Computed values

formula & symmetry & case & functional & remark & result \\
\hline
CsCu$_{2}$F$_{4}$ & C2/c & - & r2SCAN+U & - & volume 16.9 Å³ per atom \\
Sr$_{2}$NiGa$_{3}$Ge$_{4}$ & P-4m2 & - & DFT-r2SCAN & - & permittivity at 633 nm (ε1) -3.3; permittivity at 633 nm (ε2) 17 \\
CuCrF$_{6}$ & R-3 & - & r2SCAN+U and HSE06 & - & static permittivity 8.1 \\
Lu$_{0.5}$Tb$_{0.5}$VO$_{4}$ & I4$_{1}$/amd & substitutionally disordered alloy & DFT-r2SCAN & - & volume 13.1 Å³ per atom \\
rock-salt calcium telluride & - & -1.2% biaxial strain in the (001) plane & PBEsol0 & - & calculated smallest direct gap 4.123 eV \\
TiV$_{4}$W & F-43m & +1% biaxial strain in the (001) plane & DFT-r2SCAN & - & calculated band gap 0.00 eV \\
Mn$_{3}$Cr$_{2}$Sn(PO$_{4}$)$_{6}$ & P1 & - & r2SCAN+U & - & electron density of states mass 4.7 m_e; effective density of conduction states at 300 K 2.5e+20 per cm³; distance to the next conduction band of its spin 0.26 eV; hole mass 21 m_e; hole density of states mass 11 m_e; effective density of valence states at 300 K 9.1e+20 per cm³ \\
grumiplucite (Bi$_{2}$HgS$_{4}$) & - & - & r2SCAN and r2SCAN+rVV10 & - & highest polar longitudinal frequency 353 cm-1 \\
hafnium titanate(010) slab & P2/c & - & r2SCAN+U & - & surface energy 1.38 J/m² \\
CoPtGa2 & P4/mmm & - & DFT-r2SCAN & - & net moment 0.26 μB per atom \\
PdSe5 & P2/m & - & SCAN & - & density of states within about 0.4 eV of the Fermi level 0.335 states/eV per atom \\
Ru2O5 & C2/c & (001) surface, ending in O over O and Ru & DFT-r2SCAN & - & surface energy 1.38 J/m² \\
Pm-3m SrTiO3(100) on I-42d CuInSe2(110) & - & - & r2SCAN+rVV10 & - & work of separation 0.675 J/m²; shortest distance across 2.12 Å; interface dipole -2.84 eV \\
Cs$_{2}$LiCu$_{2}$Fe$_{2}$TaSe$_{8}$ & P2 & - & DFT-r2SCAN & - & volume 30.9 Å³ per atom \\
Hf$_{2}$SeS$_{3}$ & P-3m1 & - & r2SCAN+rVV10 & without LO-TO splitting & top optical phonon 334 cm⁻¹ \\
Si$_{2}$Te$_{3}$S & Cm & - & r2SCAN+rVV10 & - & hole mass (along b) 1.1 m_e; hole mass (at 28° from c) 1.2 m_e; hole mass (at 28° from the normal to the bc plane) 2.7 m_e \\
Rb$_{2}$(NH$_{2}$)Cl & P2$_{1}$/m & - & r2SCAN+rVV10 & - & volume 19.5 Å³ per atom \\
AgInTeSe & I212121 & - & r2SCAN+rVV10 & - & bulk modulus 48 GPa \\
Cu3AlTe4 & P-43m & - & DFT-r2SCAN & - & unscreened plasma energy of free electrons 3.83 eV; lowest plasmon 1.80 eV; width of clear window above plasmon 0.63 eV; sunlight absorbed by an opaque piece 54 %; daylight through a 10 nm film 87 %; mean interband ε2 from 800 to 2500 nm 11 \\
Eu$_{2}$O$_{2}$(CN$_{2}$) & P-3m1 & - & DFT-r2SCAN & - & magnetisation 1.35 T; spin polarisation at Fermi level 100 % \\
ZnO$_{2}$H$_{2}$ (001) [P2$_{1}$2$_{1}$2$_{1}$] deposited on MgF$_{2}$ (100) [P4$_{2}$/mnm] & - & - & r2SCAN+rVV10 & - & work of separation 1.12 J/m²; shortest distance across 2.01 Å; interface dipole -0.670 eV \\
tetragonal strontium zirconate & I4/mcm & interstitial O (O$_{\mathrm{i}}$) & r2SCAN with HSE06 band edges & further charges may be stable; The perfect crystal gains by a distortion that a defect or a carrier set off in another calculation, so it is probably unstable at 0 K, and these numbers are for the undistorted form & transition level above valence band (+2/0) 0.50 eV; transition level below conduction band (+2/0) 4.73 eV; transition level above valence band (0/-2) 2.38 eV; transition level below conduction band (0/-2) 2.85 eV \\
WPt12In3 & P4/mmm & - & DFT-r2SCAN & - & electrons per atom (filled shells, In 5p) 2.1; band centre from the Fermi level (filled shells, In 5p) -4.79 eV \\
ScPt$_{4}$ZnGa$_{2}$ & P4/mmm & - & DFT-r2SCAN & - & absorption of a small sphere in water (400 to 700 nm) 17 μm²/μm³; absorption of a small sphere in water (700 to 1350 nm) 5.1 μm²/μm³ \\
BaTiN2 & #129 & - & r2SCAN+SOC & The undoped crystal's own electrons and holes change the coefficient by 10 μV/K or more up to 10¹⁸ per cm³ at 900 K, and the second set's often at heavier doping and lower temperature too. Those values hang on the gap, and on giving electrons and holes the same relaxation time. r2SCAN usually makes a gap too narrow. HSE06 gives these bands a gap of 1.74 eV & undoped carriers of each sign (600 K) 1.2e+16 per cm³; undoped carriers of each sign (900 K) 4.8e+17 per cm³ \\
Rb3MnH5 & #140 & - & DFT-HSE06 & - & calculated band gap 3.84 eV \\
Sc$_{2}$Ir$_{4}$AlSi$_{3}$ & P-4m2 & - & DFT-r2SCAN & - & wavelength (dip in reflectance) 560 nm; reflectance (dip in reflectance) 46 % \\
CuAgSbO3 & Pc & - & evGW@r2SCAN & - & calculated band gap 2.43 eV \\
KGdThTe6 & Amm2 & - & r2SCAN+rVV10 & - & net moment 0.78 μB per atom \\
monoclinic ZrO2 & P21/c & interstitial B & DFT-HSE06 & - & transition level below conduction band (+3/+1) 1.25 eV \\
HfHCl$_{3}$ & Ima2 & - & r2SCAN+rVV10 & - & energy above hull 130 meV/atom; cohesive energy 4.17 eV/atom; density 2.96 g/cm³; formation energy with spin-orbit coupling -1.579 eV/atom \\
BaBOF$_{3}$ & P2$_{1}$/c & - & DFT-r2SCAN & - & bulk over shear modulus 1.71; longitudinal sound speed 4.51 km/s; transverse sound speed 2.59 km/s; mean sound speed 2.87 km/s; Debye temperature 364 K; minimum lattice thermal conductivity 0.98 W/(m K) \\